First-principles data

SnRhZnS₄ (Imma) | r2SCAN | ⟨q_Bader⟩(Zn) 0.92 e | ⟨q_Bader⟩(Rh) 0.58 e | ⟨q_Bader⟩(Sn) 1.60 e | ⟨q_Bader⟩(S) -0.78 e